DFT results

Cu₂ZnSnSe₃S (#1), antimony replacing tin (Sb_Sn) | r2SCAN with HSE06 band edges | zero-phonon line (ZPL) for hole capture at q = 0: 0.55 eV | reorganization energy for hole capture by the q = 0 defect: 0.11 eV | average phonon energy ⟨ħω⟩ for hole trapping at a defect of charge 0: 21 meV | lower bound on the Huang–Rhys factor S for hole capture in charge state 0: 5.4 | classical energy barrier for hole capture by multiphonon emission at charge 0: 0.43 eV | peak emission energy E_em for hole capture at charge 0 (if radiative): 0.44 eV
CaGe₂O₅ (#55), calcium vacancy defect (Vac_Ca) | r2SCAN with HSE06 band edges | zero-phonon line energy E_ZPL for capture of an electron by the defect with charge -1: 2.80 eV | reorganisation energy λ for electron capture by a centre of charge -1: 1.25 eV | mean phonon energy of the q → q − 1 electron-capture transition with q = -1: 60 meV | lower bound on the electron–phonon coupling strength (Huang–Rhys S) for electron capture at defect charge -1: 20.7 | classical nonradiative multiphonon (NMP) barrier for electron capture in charge state -1: 0.48 eV | luminescence band maximum for radiative capture of an electron by the defect with charge -1: 1.55 eV
chalcopyrite GaAlAs2 (I-42d), O on As's site | r2SCAN with HSE06 band edges | zero-phonon line energy E_ZPL for capture of an electron by the defect with charge 0: 1.14 eV | reorganisation energy λ for electron capture by a centre of charge 0: 0.81 eV | mean phonon energy of the q → q − 1 electron-capture transition with q = 0: 18 meV | lower bound on the electron–phonon coupling strength (Huang–Rhys S) for electron capture at defect charge 0: 44.2 | classical nonradiative multiphonon (NMP) barrier for electron capture in charge state 0: 0.03 eV
Li₃AlN₂ (#206), carbon replacing nitrogen (C_N), Wyckoff position 24d at (0.22, 0, 0.25) | r2SCAN with HSE06 band edges | zero-phonon line (ZPL) for hole capture at q = -1: 2.10 eV | reorganization energy for hole capture by the q = -1 defect: 0.59 eV | average phonon energy ⟨ħω⟩ for hole trapping at a defect of charge -1: 82 meV | lower bound on the Huang–Rhys factor S for hole capture in charge state -1: 7.2 | classical energy barrier for hole capture by multiphonon emission at charge -1: 0.97 eV | peak emission energy E_em for hole capture at charge -1 (if radiative): 1.51 eV
SmBO₃ (#2), europium replacing samarium (Eu_Sm), crystallographic site 2i, (x, y, z) = (0.44, 0.22, 0.81) | r2SCAN with HSE06 band edges | zero-phonon line (ZPL) for hole capture at q = -1: 3.95 eV | reorganization energy for hole capture by the q = -1 defect: 0.87 eV | average phonon energy ⟨ħω⟩ for hole trapping at a defect of charge -1: 70 meV | lower bound on the Huang–Rhys factor S for hole capture in charge state -1: 12.5 | classical energy barrier for hole capture by multiphonon emission at charge -1: 2.70 eV | peak emission energy E_em for hole capture at charge -1 (if radiative): 3.07 eV
C (#227), substitutional bromine (Br_C) | DD-RSH-CAM | zero-phonon line (ZPL) for hole capture at q = 0: 3.21 eV | reorganization energy for hole capture by the q = 0 defect: 0.60 eV | average phonon energy ⟨ħω⟩ for hole trapping at a defect of charge 0: 78 meV | lower bound on the Huang–Rhys factor S for hole capture in charge state 0: 7.7 | classical energy barrier for hole capture by multiphonon emission at charge 0: 2.82 eV | peak emission energy E_em for hole capture at charge 0 (if radiative): 2.60 eV
RbTmP₄O₁₂ (#14), chlorine replacing oxygen (Cl_O), reduced coordinates (0.16, 0.71, 0.1), position 4e | r2SCAN with HSE06 band edges | zero-phonon line (ZPL) for hole capture at q = -1: 4.05 eV | reorganization energy for hole capture by the q = -1 defect: 1.69 eV | average phonon energy ⟨ħω⟩ for hole trapping at a defect of charge -1: 59 meV | classical energy barrier for hole capture by multiphonon emission at charge -1: 0.83 eV | peak emission energy E_em for hole capture at charge -1 (if radiative): 2.37 eV | luminescence band width at 300 K for capture of a hole by the defect with charge -1: 0.82 eV
InNbO4 (C2/m), interstitial H | r2SCAN with HSE06 band edges (remark: further charges may be stable) | zero-phonon line (ZPL) for hole capture at q = 0: 4.08 eV | reorganization energy for hole capture by the q = 0 defect: 0.70 eV | average phonon energy ⟨ħω⟩ for hole trapping at a defect of charge 0: 94 meV | lower bound on the Huang–Rhys factor S for hole capture in charge state 0: 7.4 | classical energy barrier for hole capture by multiphonon emission at charge 0: 4.12 eV | peak emission energy E_em for hole capture at charge 0 (if radiative): 3.39 eV